DFT results

r²SCAN with HSE06 band edges gives F_S in Na6MgS4 (P6_3mc, no. 186) (growth environment most conducive to this defect, lattice site 6c (0.19, 0.81, 0.6)) a formation energy in the +1 charge state with the Fermi level at the valence band maximum of -1.71 eV.
r²SCAN+rVV10 predicts that the (110) surface of chalcopyrite CuBSe2 (I-42d) has a VBM depth below vacuum of 5.30 eV.
r²SCAN+rVV10 with HSE06 band edges predicts that V_Ta in Tl3Cu3Ta2S8 (C2, no. 5) (remark: further charges may be stable) has a no-phonon line energy for hole trapping by the defect in charge state -3 of 1.42 eV, a relaxation energy E_rel (hole capture, initial charge -3) of 0.31 eV, an avg. phonon energy (h⁺ capture at q = -3) of 21 meV, a lower limit of the Huang-Rhys parameter for hole capture at q = -3 of 14.5, a classical barrier for nonradiative hole capture in charge state -3 of 1.01 eV and a luminescence band maximum for radiative capture of a hole by the defect with charge -3 of 1.11 eV.
DFT-r2SCAN predicts that ZnBeSe2 (P-4m2, no. 115) has a calculated V(∂E_g^dir/∂V) of -5.08 eV and a modulus of hydrostatic compression of 72.0 GPa.
DFT-HSE06 predicts that Fe_i migration in Si3N4 (P6_3/m, no. 176) (β-phase, 1+ charge state, unpaired electrons: 3) has a [0 0 1] migration barrier of 0.55 eV.
DFT-r2SCAN gives TaFe3Ni12 (P4/mmm, no. 123) a calculated E_gap with SO coupling of 0.00 eV.
DFT-r2SCAN gives In_Cd (site 6 of 6) in CdS (Cm, no. 8) (on 1 of 18 sublattice sites) (remark: doubtful) an energy of substitution of 0.96 eV.
DFT-r2SCAN gives eta2-CuAl (C2/m, no. 12) a L* value of 78, a CIELAB red-green coordinate a* of -1, a color parameter b* of -7 and a C*_ab of 7.
DFT-r2SCAN predicts that a neutral Cu vacancy in YCu2 (Imma) (Cu-rich) has a formation energy of 1.01 eV.
DFT-r2SCAN gives orthorhombic YAlO3(120) a surface energy per unit area of 1.82 J/m^2.
HSE06 + SOC predicts that electron transport in Ca3Te2Se (Immm, no. 71) has a thermopower S with 1e+18 carriers/cm³ at 300 K of -480 μV/K, a thermopower S with 1e+19 carriers/cm³ at 300 K of -286 μV/K, a thermopower S with 1e+20 carriers/cm³ at 300 K of -115 μV/K and a thermopower S with 1e+21 carriers/cm³ at 300 K of -27 μV/K.
r²SCAN+rVV10 gives LiBa2AlS4 (P2_1/m, no. 11) a root-mean-square displacement of lithium atoms along a at 298 K of 0.121 Å, an rms displacement of Li along the b axis at 298 K of 0.130 Å, a Li c-axis RMS displacement at 298 K of 0.143 Å, a root-mean-square displacement of barium atoms along a at 298 K of 0.100 Å, an rms displacement of Ba along the b axis at 298 K of 0.134 Å and a Ba c-axis RMS displacement at 298 K of 0.089 Å.
r²SCAN + SOC predicts that Ac2AsH2I (P-3m1, no. 164) has an electronic band gap at the r2SCAN+SOC level of 1.92 eV.
r²SCAN+rVV10 gives ReCO4N3H6 (P-1) a C44 of 9.0 GPa, a C55 of 13.4 GPa, a C66 of 15.1 GPa, a C14 of 2.2 GPa, a C15 of -0.5 GPa and a C16 of 4.9 GPa.
DFT-r2SCAN predicts that ZrAsS (Immm, no. 71) has an imaginary part of the interband dielectric function at 3 eV of 14 and an imaginary part of the interband dielectric function at 5 eV of 9.9.
DFT-r2SCAN gives UPu4O10 (I4/m, no. 87) a net magnetization of 1.06 T and a spin polarization at E_F of 100 %.